DFT results

According to r2SCAN, CdBeSe2 in No. 26 has a rms displacement along one axis at 298 K (Cd) of 0.119 Å, a rms displacement along one axis at 298 K (Be) of 0.110 Å and a rms displacement along one axis at 298 K (Se) of 0.098 Å.

According to r²SCAN+U, Cs6Cr2O7 in No. 14 has a rms displacement along one axis at 298 K (Cs) of 0.143 Å, a rms displacement along one axis at 298 K (Cr) of 0.104 Å and a rms displacement along one axis at 298 K (O) of 0.152 Å.

At the r²SCAN+rVV10 level, Sn3TeSe8 in No. 166 shows a rms displacement along one axis at 298 K (Sn) of 0.115 Å, a rms displacement along one axis at 298 K (Te) of 0.112 Å and a rms displacement along one axis at 298 K (Se) of 0.116 Å.

According to r2SCAN, SmCrS3 in No. 62 has a rms displacement along one axis at 298 K (Sm) of 0.079 Å, a rms displacement along one axis at 298 K (Cr) of 0.072 Å and a rms displacement along one axis at 298 K (S) of 0.076 Å.

According to r²SCAN+rVV10, Ba2MgAsP in No. 36 has a rms displacement along one axis at 298 K (Ba) of 0.106 Å, a rms displacement along one axis at 298 K (Mg) of 0.109 Å, a rms displacement along one axis at 298 K (As) of 0.098 Å and a rms displacement along one axis at 298 K (P) of 0.103 Å.

According to r2SCAN, AuAlS2 in No. 166 has a rms displacement along one axis at 298 K (Au) of 0.123 Å, a rms displacement along one axis at 298 K (Al) of 0.087 Å and a rms displacement along one axis at 298 K (S) of 0.081 Å.

According to r²SCAN+U, In2AlCrO6 in No. 146 has a rms displacement along one axis at 298 K (In) of 0.061 Å, a rms displacement along one axis at 298 K (Al) of 0.060 Å, a rms displacement along one axis at 298 K (Cr) of 0.054 Å and a rms displacement along one axis at 298 K (O) of 0.067 Å.

According to r2SCAN, Y2Cu2O5 in No. 62 has a rms displacement along one axis at 298 K (Y) of 0.069 Å, a rms displacement along one axis at 298 K (Cu) of 0.085 Å and a rms displacement along one axis at 298 K (O) of 0.080 Å.

At the r²SCAN+U level, monoclinic perovskite bismuth manganite in No. 15 shows a rms displacement along one axis at 298 K (Bi) of 0.081 Å, a rms displacement along one axis at 298 K (Mn) of 0.068 Å and a rms displacement along one axis at 298 K (O) of 0.095 Å.

At the r2SCAN level, Sr2Ga2O5 in No. 61 shows a rms displacement along one axis at 298 K (Sr) of 0.087 Å, a rms displacement along one axis at 298 K (Ga) of 0.074 Å and a rms displacement along one axis at 298 K (O) of 0.094 Å.

According to r2SCAN, lanthanum fluoride selenide (LaSeF) in No. 187 has a rms displacement along one axis at 298 K (La) of 0.078 Å, a rms displacement along one axis at 298 K (Se) of 0.087 Å and a rms displacement along one axis at 298 K (F) of 0.098 Å.

According to r2SCAN, Ba2GeS3F2 in No. 62 has a rms displacement along one axis at 298 K (Ba) of 0.096 Å, a rms displacement along one axis at 298 K (Ge) of 0.094 Å, a rms displacement along one axis at 298 K (S) of 0.109 Å and a rms displacement along one axis at 298 K (F) of 0.113 Å.

According to r2SCAN, Ba2AgO2F in R-3m has a rms displacement along one axis at 298 K (Ag) of 0.148 Å, a rms displacement along one axis at 298 K (Ba) of 0.126 Å, a rms displacement along one axis at 298 K (O) of 0.136 Å and a rms displacement along one axis at 298 K (F) of 0.165 Å.

According to r2SCAN, WC-type niobium nitride in No. 187 has a rms displacement along one axis at 298 K (Nb) of 0.039 Å and a rms displacement along one axis at 298 K (N) of 0.056 Å.

At the r2SCAN level, Rh2O3 in Pbcn shows a rms displacement along one axis at 298 K (Rh) of 0.046 Å and a rms displacement along one axis at 298 K (O) of 0.059 Å.

At the r²SCAN+rVV10 level, Ca4As2Te in No. 227 shows a rms displacement along one axis at 298 K (Ca) of 0.131 Å, a rms displacement along one axis at 298 K (As) of 0.126 Å and a rms displacement along one axis at 298 K (Te) of 0.139 Å.

According to r2SCAN, Mg2BN2Br in No. 15 has a rms displacement along one axis at 298 K (Mg) of 0.103 Å, a rms displacement along one axis at 298 K (B) of 0.088 Å, a rms displacement along one axis at 298 K (N) of 0.088 Å and a rms displacement along one axis at 298 K (Br) of 0.120 Å.

At the r2SCAN level, Nb7B6C3 in No. 65 shows a rms displacement along one axis at 298 K (Nb) of 0.049 Å, a rms displacement along one axis at 298 K (B) of 0.060 Å and a rms displacement along one axis at 298 K (C) of 0.058 Å.

At the r2SCAN level, heazlewoodite-type trinickel diselenide shows a rms displacement along one axis at 298 K (Ni) of 0.078 Å and a rms displacement along one axis at 298 K (Se) of 0.073 Å.

At the r²SCAN+rVV10 level, BaTeSe in No. 9 shows a rms displacement along one axis at 298 K (Ba) of 0.139 Å, a rms displacement along one axis at 298 K (Te) of 0.145 Å and a rms displacement along one axis at 298 K (Se) of 0.152 Å.

According to r2SCAN, terbium disulfide (TbS2) in No. 14 has a rms displacement along one axis at 298 K (Tb) of 0.081 Å and a rms displacement along one axis at 298 K (S) of 0.085 Å.

According to r2SCAN, stannite Cu2CdSnS4 in I-42m has a rms displacement along one axis at 298 K (Cu) of 0.134 Å, a rms displacement along one axis at 298 K (Cd) of 0.121 Å, a rms displacement along one axis at 298 K (Sn) of 0.095 Å and a rms displacement along one axis at 298 K (S) of 0.102 Å.

According to r2SCAN, LaIr2As2 in P4/nmm has a rms displacement along one axis at 298 K (La) of 0.073 Å, a rms displacement along one axis at 298 K (Ir) of 0.072 Å and a rms displacement along one axis at 298 K (As) of 0.069 Å.

At the r2SCAN level, TmRh3C in No. 221 shows a rms displacement along one axis at 298 K (Tm) of 0.071 Å, a rms displacement along one axis at 298 K (Rh) of 0.072 Å and a rms displacement along one axis at 298 K (C) of 0.074 Å.

According to r2SCAN, KBa3NbO6 in No. 167 has a rms displacement along one axis at 298 K (K) of 0.110 Å, a rms displacement along one axis at 298 K (Ba) of 0.091 Å, a rms displacement along one axis at 298 K (Nb) of 0.068 Å and a rms displacement along one axis at 298 K (O) of 0.095 Å.

According to r²SCAN+rVV10, BaMnSiSe4 in No. 11 has a rms displacement along one axis at 298 K (Ba) of 0.122 Å, a rms displacement along one axis at 298 K (Mn) of 0.133 Å, a rms displacement along one axis at 298 K (Si) of 0.103 Å and a rms displacement along one axis at 298 K (Se) of 0.128 Å.

According to r2SCAN, Sr2Bi2O2S3 in C2/m has a rms displacement along one axis at 298 K (Sr) of 0.102 Å, a rms displacement along one axis at 298 K (Bi) of 0.099 Å, a rms displacement along one axis at 298 K (O) of 0.100 Å and a rms displacement along one axis at 298 K (S) of 0.120 Å.

According to r2SCAN, type-II clathrate germanium has a rms displacement along one axis at 298 K (Ge) of 0.083 Å.

According to r2SCAN, Sc2MoO6 in No. 136 has a rms displacement along one axis at 298 K (Sc) of 0.080 Å, a rms displacement along one axis at 298 K (Mo) of 0.069 Å and a rms displacement along one axis at 298 K (O) of 0.078 Å.

According to r2SCAN, EuMnSbF in No. 129 has a rms displacement along one axis at 298 K (Eu) of 0.103 Å, a rms displacement along one axis at 298 K (Mn) of 0.103 Å, a rms displacement along one axis at 298 K (Sb) of 0.096 Å and a rms displacement along one axis at 298 K (F) of 0.110 Å.

At the r²SCAN+U level, PbFeP2O7 in P21/c shows a rms displacement along one axis at 298 K (Pb) of 0.105 Å, a rms displacement along one axis at 298 K (Fe) of 0.089 Å, a rms displacement along one axis at 298 K (P) of 0.077 Å and a rms displacement along one axis at 298 K (O) of 0.104 Å.

At the r2SCAN level, Mg7SiN6 in No. 72 shows a rms displacement along one axis at 298 K (Mg) of 0.077 Å, a rms displacement along one axis at 298 K (Si) of 0.055 Å and a rms displacement along one axis at 298 K (N) of 0.073 Å.